| crystal | method | remark | result |
|---|---|---|---|
| ZnS0.625Te0.375/Ge heterojunction, (110) orientation, at the in-plane lattice constant of Ge | HSE06 + SOC | this method failed a lab check: barrier for electrons | electron barrier from the first layer into the second -0.151 eV |
| KNbO3/LaAl0.25Sc0.75O3 heterojunction, (001) orientation, at the in-plane lattice constant of K0.5Na0.5TaO3 | a dielectric-dependent hybrid + SOC | this method failed a lab check: barrier for electrons | electron barrier from the first layer into the second 3.352 eV |
| PbHfO3/SrHfO3 on PrScO3(001) | a dielectric-dependent hybrid + SOC | this method failed a lab check: barrier for electrons | electron barrier from the first layer into the second 1.676 eV |
| Ba0.5Pb0.5TiO3/BaTiO3 heterojunction, (001) orientation, at the in-plane lattice constant of BaTiO3 | a dielectric-dependent hybrid + SOC | this method failed a lab check: barrier for electrons | electron barrier from the first layer into the second -0.017 eV |
| GaP0.375Sb0.625/In0.8125Al0.1875As0.3125P0.6875 heterojunction, (001) orientation, at the in-plane lattice constant of InP | HSE06 + SOC | - | electron barrier from the first layer into the second -0.322 eV; hole barrier from the first layer into the second 0.756 eV; calculated first layer's gap 0.979 eV; calculated second layer's gap 1.413 eV |
| GaAs0.75Sb0.25/GaAs heterojunction, (001) orientation, at the in-plane lattice constant of GaAs0.75Sb0.25 | HSE06 + SOC | - | electron barrier from the first layer into the second -0.0286 eV; hole barrier from the first layer into the second 0.177 eV; calculated first layer's gap 0.863 eV; calculated second layer's gap 1.01 eV |
| β-Al0.75Ga1.25O3/β-AlGaO3 heterojunction, (001) orientation, at the in-plane lattice constant of β-Ga2O3 | a dielectric-dependent hybrid + SOC | - | electron barrier from the first layer into the second 0.261 eV; calculated first layer's gap 5.714 eV; calculated second layer's gap 6.044 eV |
| Ge/Si0.53125Ge0.46875 on Si0.25Ge0.75(001) | HSE06 + SOC | - | electron barrier from the first layer into the second -0.327 eV; hole barrier from the first layer into the second 0.430 eV; calculated first layer's gap 0.704 eV; calculated second layer's gap 0.807 eV |
| In0.5Al0.5As/In0.8125Ga0.1875P heterojunction, (001) orientation, at the in-plane lattice constant of InP | HSE06 + SOC | - | electron barrier from the first layer into the second -0.161 eV; hole barrier from the first layer into the second 0.100 eV; calculated first layer's gap 1.429 eV; calculated second layer's gap 1.368 eV |
| Zn0.125Cd0.875S0.125Se0.875/CdS0.9375Te0.0625 heterojunction, (001) orientation, at the in-plane lattice constant of InP | HSE06 + SOC | - | electron barrier from the first layer into the second 0.0404 eV; hole barrier from the first layer into the second 0.278 eV; calculated first layer's gap 1.47 eV; calculated second layer's gap 1.79 eV |
| SrZrO3/LaInO3 heterojunction, (001) orientation, at the in-plane lattice constant of LaScO3 | a dielectric-dependent hybrid + SOC | this method failed a lab check: barrier for electrons | electron barrier from the first layer into the second -0.297 eV |
| GaP/Al0.25Ga0.75As0.25P0.75 heterojunction, (001) orientation, at the in-plane lattice constant of GaP | HSE06 + SOC | - | electron barrier from the first layer into the second -0.149 eV; hole barrier from the first layer into the second -0.072 eV; calculated first layer's gap 2.218 eV; calculated second layer's gap 1.997 eV |
| In0.375Ga0.625As0.8125Sb0.1875/Al0.0625Ga0.9375As0.5Sb0.5 heterojunction, (001) orientation, at the in-plane lattice constant of InP | HSE06 + SOC | - | electron barrier from the first layer into the second 0.465 eV; hole barrier from the first layer into the second -0.146 eV; calculated first layer's gap 0.505 eV; calculated second layer's gap 0.824 eV |
| La0.5Bi0.5InO3/PbHfO3 heterojunction, (001) orientation, at the in-plane lattice constant of PbHfO3 | a dielectric-dependent hybrid + SOC | this method failed a lab check: barrier for electrons | electron barrier from the first layer into the second -0.351 eV |
| Sr0.5Pb0.5Hf0.75Sn0.25O3/PbZr0.25Hf0.75O3 heterojunction, (001) orientation, at the in-plane lattice constant of SrHf0.75Ti0.25O3 | a dielectric-dependent hybrid + SOC | this method failed a lab check: barrier for electrons | electron barrier from the first layer into the second -1.287 eV |
| GaAs0.4375Sb0.5625/In0.25Al0.75As heterojunction, (001) orientation, at the in-plane lattice constant of In0.3125Ga0.6875As | HSE06 + SOC | - | electron barrier from the first layer into the second 0.178 eV; hole barrier from the first layer into the second 0.975 eV; calculated first layer's gap 0.752 eV; calculated second layer's gap 1.91 eV |